Pt$_{2}$Ni$_{9}$Ge [P4/mmm] / r2SCAN / shortest Ni–Ge bond length 2.48 Å / first-neighbor distance r(Ni–Ni) 2.48 Å / shortest Ni–Pt bond length 2.55 Å
VLiN$_{2}$ [Pna2$_{1}$] / r2SCAN / shortest V–N bond length 1.79 Å / shortest Li–N bond length 2.08 Å
PuYTl$_{2}$S$_{4}$ [P2/m] / r²SCAN+rVV10 / shortest Y–S bond length 2.75 Å / shortest Pu–S bond length 2.79 Å / shortest Tl–S bond length 3.20 Å
HfMg$_{2}$Sc [P4mm] / r2SCAN / shortest Sc–Hf bond length 3.09 Å / first-neighbor distance r(Mg–Mg) 3.12 Å
VF$_{3}$·3H$_{2}$O [R3m] / r²SCAN+U+rVV10 / shortest O–H bond length 0.99 Å / shortest H–F bond length 1.60 Å / shortest V–F bond length 1.93 Å
BaSrAuGe3 [Fmmm] / r2SCAN / shortest Au–Ge bond length 2.50 Å / first-neighbor distance r(Ge–Ge) 2.50 Å / shortest Ba–Ge bond length 3.46 Å / shortest Sr–Ge bond length 3.48 Å
MgV4O10 [P-1] / r²SCAN+U / shortest V–O bond length 1.62 Å / shortest Mg–O bond length 2.03 Å
Co$_{2}$CuAgF$_{8}$ [Cmmm] / r²SCAN+U / shortest Cu–F bond length 1.93 Å / shortest Co–F bond length 2.01 Å / shortest Ag–F bond length 2.17 Å
SrCa3Pt [Cm] / r2SCAN / shortest Ca–Pt bond length 2.94 Å / shortest Sr–Pt bond length 3.07 Å
ZnAg$_{2}$F$_{4}$ [Pbam] / r2SCAN / shortest Zn–F bond length 1.98 Å / shortest Ag–F bond length 2.37 Å
Li2Pd2Cd2InSn [P-4m2] / r2SCAN / shortest Pd–Cd bond length 2.81 Å / shortest Pd–Sn bond length 2.81 Å / shortest Li–Cd bond length 2.82 Å / shortest Li–In bond length 2.82 Å
Pd$_{2}$Nb$_{5}$ [I4/mmm] / r2SCAN / shortest Nb–Pd bond length 2.72 Å / first-neighbor distance r(Nb–Nb) 2.85 Å
RbGdN$_{4}$H$_{8}$ [C2/c] / r2SCAN / shortest N–H bond length 1.02 Å / shortest Gd–N bond length 2.39 Å / shortest Rb–N bond length 3.05 Å
GaZnHf$_{4}$C$_{2}$ [P-6m2] / r2SCAN / shortest Hf–C bond length 2.26 Å / shortest Hf–Ga bond length 2.93 Å / shortest Hf–Zn bond length 2.96 Å
Ga$_{4}$NiY [Cmcm] / r2SCAN / shortest Ni–Ga bond length 2.32 Å / first-neighbor distance r(Ga–Ga) 2.59 Å / shortest Y–Ga bond length 2.89 Å
Zn$_{8}$Ir$_{2}$Rh [Immm] / r2SCAN / first-neighbor distance r(Zn–Zn) 2.52 Å / shortest Ir–Zn bond length 2.58 Å / shortest Rh–Zn bond length 2.59 Å
InY$_{6}$As$_{2}$Se$_{3}$ [C2/m] / r²SCAN+rVV10 / shortest Y–As bond length 2.85 Å / shortest Y–Se bond length 2.87 Å / shortest Y–In bond length 2.96 Å
Fe4Rh2Ir3 [C2/m] / r2SCAN / shortest Fe–Ir bond length 2.60 Å / shortest Fe–Rh bond length 2.60 Å
AlKCs$_{2}$Sb$_{2}$ [Ibam] / r²SCAN+rVV10 / shortest Al–Sb bond length 2.76 Å / shortest K–Sb bond length 3.44 Å / shortest Cs–Sb bond length 3.74 Å
K$_{2}$CuSe$_{2}$O$_{6}$ [C2/m] / r2SCAN / shortest Se–O bond length 1.67 Å / shortest Cu–O bond length 1.98 Å / shortest K–O bond length 2.71 Å
C$_{9}$H$_{4}$ClErN$_{2}$O$_{8}$ [P-1] / r²SCAN+rVV10 / shortest Er–O bond length 2.17 Å
NH$_{5}$FeBP$_{2}$O$_{9}$ [P2$_{1}$/c] / r²SCAN+U / shortest H–O bond length 0.96 Å / shortest N–H bond length 1.02 Å / shortest B–O bond length 1.46 Å / shortest P–O bond length 1.51 Å / shortest Fe–O bond length 1.95 Å
Zn2TeS [P-4m2] / r2SCAN / shortest Zn–S bond length 2.39 Å / shortest Zn–Te bond length 2.60 Å
Mg4InGa5 [P4/mmm] / r2SCAN / shortest Mg–Ga bond length 2.92 Å / first-neighbor distance r(In–In) 3.09 Å
PuSc$_{2}$K$_{2}$S$_{6}$ [C2/m] / r²SCAN+rVV10 / shortest Sc–S bond length 2.59 Å / shortest Pu–S bond length 2.67 Å / shortest K–S bond length 3.14 Å
La12ScSn3 [P4/mmm] / r2SCAN / first-neighbor distance r(La–La) 3.57 Å / shortest La–Sn bond length 3.57 Å / shortest La–Sc bond length 3.58 Å
YErK$_{2}$Te$_{4}$ [P2/m] / r²SCAN+rVV10 / shortest Er–Te bond length 3.07 Å / shortest Y–Te bond length 3.09 Å / shortest K–Te bond length 3.46 Å
Sr4Au9In13 [P-6m2] / r2SCAN / shortest Au–In bond length 2.68 Å / shortest Sr–Au bond length 3.41 Å
CuPt$_{14}$Pd [Amm2] / r2SCAN / shortest Pt–Cu bond length 2.73 Å / first-neighbor distance r(Pt–Pt) 2.73 Å / shortest Pd–Cu bond length 2.75 Å
CuNi$_{2}$Ba$_{8}$ [C2/m] / r2SCAN / shortest Ba–Ni bond length 2.99 Å / shortest Ba–Cu bond length 3.13 Å
CaGeSe$_{2}$ [P2$_{1}$/m] / r²SCAN+rVV10 / shortest Ge–Se bond length 2.64 Å / shortest Ca–Se bond length 2.90 Å
Pd$_{2}$Ni$_{7}$As$_{2}$ [P-1] / r2SCAN / shortest Ni–As bond length 2.29 Å / first-neighbor distance r(Ni–Ni) 2.46 Å / shortest Pd–As bond length 2.50 Å